DFT results

When Si0.84375Ge0.15625/Si0.90625Ge0.09375 on Si(001) is calculated with HSE06 with spin–orbit coupling, the conduction-band edge of Si₀.₉₀₆₂₅Ge₀.₀₉₃₇₅ above that of Si₀.₈₄₃₇₅Ge₀.₁₅₆₂₅ is -0.0175 eV, the valence-band edge of Si₀.₈₄₃₇₅Ge₀.₁₅₆₂₅ above that of Si₀.₉₀₆₂₅Ge₀.₀₉₃₇₅ is 0.0625 eV, the calculated energy gap of Si₀.₈₄₃₇₅Ge₀.₁₅₆₂₅ is 1.00 eV and the calculated energy gap of Si₀.₉₀₆₂₅Ge₀.₀₉₃₇₅ is 1.05 eV.
We ran HSE06 with spin–orbit coupling on the junction between Ga₀.₃₁₂₅In₀.₆₈₇₅As and Al₀.₆₂₅In₀.₃₇₅As, pseudomorphic on InP(001) and found that its conduction-band edge of Al0.625In0.375As above that of Ga0.3125In0.6875As is 0.800 eV, its valence-band edge of Ga0.3125In0.6875As above that of Al0.625In0.375As is 0.333 eV, its calculated energy gap of Ga0.3125In0.6875As is 0.477 eV and its calculated energy gap of Al0.625In0.375As is 1.61 eV.
We ran HSE06 with spin–orbit coupling on the junction between In₀.₃₁₂₅Ga₀.₆₈₇₅As₀.₇₅Sb₀.₂₅ and AlSb₀.₆₈₇₅As₀.₃₁₂₅, pseudomorphic on InP(001) and found that its conduction-band edge of AlSb0.6875As0.3125 above that of In0.3125Ga0.6875As0.75Sb0.25 is 0.740 eV, its valence-band edge of In0.3125Ga0.6875As0.75Sb0.25 above that of AlSb0.6875As0.3125 is 0.0884 eV, its calculated energy gap of In₀.₃₁₂₅Ga₀.₆₈₇₅As₀.₇₅Sb₀.₂₅ is 0.495 eV and its calculated energy gap of AlSb0.6875As0.3125 is 1.32 eV.
We ran HSE06 with spin–orbit coupling on the junction between MgSe₀.₈₁₂₅S₀.₁₈₇₅ and CdSe₀.₁₂₅S₀.₈₇₅, pseudomorphic on ZnS₀.₃₁₂₅Te₀.₆₈₇₅(001) and found that its conduction-band edge of CdSe0.125S0.875 above that of MgSe0.8125S0.1875 is -1.272 eV, its valence-band edge of MgSe0.8125S0.1875 above that of CdSe0.125S0.875 is -0.378 eV, its calculated energy gap of MgSe0.8125S0.1875 is 3.612 eV and its calculated energy gap of CdSe0.125S0.875 is 1.963 eV.
We ran HSE06 with spin–orbit coupling on Zn0.5625Cd0.4375S/ZnSe on ZnSe(001) and found that its conduction-band edge of ZnSe above that of Zn₀.₅₆₂₅Cd₀.₄₃₇₅S is 0.318 eV, its valence-band edge of Zn₀.₅₆₂₅Cd₀.₄₃₇₅S above that of ZnSe is -0.596 eV, its calculated energy gap of Zn₀.₅₆₂₅Cd₀.₄₃₇₅S is 2.60 eV and its calculated energy gap of ZnSe is 2.32 eV.
When the junction between YScO₃ and SrTi₀.₅Hf₀.₅O₃, pseudomorphic on SrTiO₃(001) is calculated with a dielectric-dependent hybrid with spin–orbit coupling (remark: this method failed a lab check: barrier for electrons), the conduction-band edge of SrTi0.5Hf0.5O3 above that of YScO3 is -2.491 eV.
When In0.625Al0.0625Ga0.3125As0.625P0.375/InP on InP(001) is calculated with HSE06 with spin–orbit coupling, the conduction-band edge of InP above that of In₀.₆₂₅Al₀.₀₆₂₅Ga₀.₃₁₂₅As₀.₆₂₅P₀.₃₇₅ is 0.147 eV, the valence-band edge of In₀.₆₂₅Al₀.₀₆₂₅Ga₀.₃₁₂₅As₀.₆₂₅P₀.₃₇₅ above that of InP is 0.284 eV, the calculated energy gap of In₀.₆₂₅Al₀.₀₆₂₅Ga₀.₃₁₂₅As₀.₆₂₅P₀.₃₇₅ is 0.953 eV and the calculated energy gap of InP is 1.384 eV.
When MgS0.625Se0.25Te0.125/Hg0.0625Mg0.9375Se on InP(110) is calculated with HSE06 with spin–orbit coupling, the conduction-band edge of Hg₀.₀₆₂₅Mg₀.₉₃₇₅Se above that of MgS₀.₆₂₅Se₀.₂₅Te₀.₁₂₅ is -0.177 eV, the valence-band edge of MgS₀.₆₂₅Se₀.₂₅Te₀.₁₂₅ above that of Hg₀.₀₆₂₅Mg₀.₉₃₇₅Se is 0.196 eV, the calculated energy gap of MgS₀.₆₂₅Se₀.₂₅Te₀.₁₂₅ is 3.112 eV and the calculated energy gap of Hg₀.₀₆₂₅Mg₀.₉₃₇₅Se is 3.131 eV.
We ran a dielectric-dependent hybrid with spin–orbit coupling on the junction between BiAlO₃ and NaSbO₃, pseudomorphic on LaAlO₃(001) (remark: this method failed a lab check: barrier for electrons) and found that its conduction-band edge of NaSbO₃ above that of BiAlO₃ is -0.689 eV.
When the junction between PbZrO₃ and Ca₀.₅Ba₀.₅SnO₃, pseudomorphic on YLuO₃(001) is calculated with a dielectric-dependent hybrid with spin–orbit coupling (remark: this method failed a lab check: barrier for electrons), the conduction-band edge of Ca0.5Ba0.5SnO3 above that of PbZrO3 is -1.032 eV.
When the junction between Hg₀.₆₈₇₅Zn₀.₂₅Cd₀.₀₆₂₅Se and Cd₀.₆₈₇₅Zn₀.₃₁₂₅Se, pseudomorphic on ZnTe(110) is calculated with HSE06 with spin–orbit coupling, the conduction-band edge of Cd0.6875Zn0.3125Se above that of Hg0.6875Zn0.25Cd0.0625Se is 0.788 eV, the valence-band edge of Hg0.6875Zn0.25Cd0.0625Se above that of Cd0.6875Zn0.3125Se is 0.329 eV, the calculated energy gap of Hg₀.₆₈₇₅Zn₀.₂₅Cd₀.₀₆₂₅Se is 0.307 eV and the calculated energy gap of Cd0.6875Zn0.3125Se is 1.423 eV.
When the junction between In₀.₃₁₂₅Al₀.₆₂₅Ga₀.₀₆₂₅As₀.₆₂₅P₀.₃₇₅ and GaAs, pseudomorphic on GaAs(001) is calculated with HSE06 with spin–orbit coupling, the conduction-band edge of GaAs above that of In₀.₃₁₂₅Al₀.₆₂₅Ga₀.₀₆₂₅As₀.₆₂₅P₀.₃₇₅ is -0.182 eV, the valence-band edge of In₀.₃₁₂₅Al₀.₆₂₅Ga₀.₀₆₂₅As₀.₆₂₅P₀.₃₇₅ above that of GaAs is -0.451 eV, the calculated energy gap of In₀.₃₁₂₅Al₀.₆₂₅Ga₀.₀₆₂₅As₀.₆₂₅P₀.₃₇₅ is 1.937 eV and the calculated energy gap of GaAs is 1.304 eV.
We ran a dielectric-dependent hybrid with spin–orbit coupling on the junction between Ca0.5Ba0.5TiO3 and SrGe0.5Sn0.5O3, pseudomorphic on Ca0.5Ba0.5TiO3(001) (remark: this method failed a lab check: barrier for electrons) and found that its conduction-band edge of SrGe0.5Sn0.5O3 above that of Ca0.5Ba0.5TiO3 is -0.295 eV.
We ran HSE06 with spin–orbit coupling on the junction between Ga₀.₄₃₇₅In₀.₅₆₂₅As and In₀.₁₈₇₅Al₀.₈₁₂₅As₀.₇₅Sb₀.₂₅, pseudomorphic on InP(001) and found that its conduction-band edge of In0.1875Al0.8125As0.75Sb0.25 above that of Ga0.4375In0.5625As is 0.904 eV, its valence-band edge of Ga0.4375In0.5625As above that of In0.1875Al0.8125As0.75Sb0.25 is 0.127 eV, its calculated energy gap of Ga0.4375In0.5625As is 0.601 eV and its calculated energy gap of In₀.₁₈₇₅Al₀.₈₁₂₅As₀.₇₅Sb₀.₂₅ is 1.63 eV.
We ran HSE06 with spin–orbit coupling on GaP0.5Sb0.5/Al0.0625Ga0.9375P on GaP0.75Sb0.25(001) and found that its conduction-band edge of Al₀.₀₆₂₅Ga₀.₉₃₇₅P above that of GaP₀.₅Sb₀.₅ is -0.218 eV, its valence-band edge of GaP₀.₅Sb₀.₅ above that of Al₀.₀₆₂₅Ga₀.₉₃₇₅P is 0.818 eV, its calculated energy gap of GaP₀.₅Sb₀.₅ is 1.15 eV and its calculated energy gap of Al₀.₀₆₂₅Ga₀.₉₃₇₅P is 1.75 eV.
We ran HSE06 with spin–orbit coupling on the junction between Ga₀.₆₂₅In₀.₃₇₅P and In₀.₀₆₂₅Al₀.₃₇₅Ga₀.₅₆₂₅As, pseudomorphic on GaAs(001) and found that its conduction-band edge of In0.0625Al0.375Ga0.5625As above that of Ga0.625In0.375P is 0.045 eV, its valence-band edge of Ga0.625In0.375P above that of In0.0625Al0.375Ga0.5625As is -0.257 eV, its calculated energy gap of Ga0.625In0.375P is 1.951 eV and its calculated energy gap of In₀.₀₆₂₅Al₀.₃₇₅Ga₀.₅₆₂₅As is 1.739 eV.